## Zn3Mn [P4/mmm]
DFT-PBEsol results
cell volume V (4 atoms): 51.95 Å³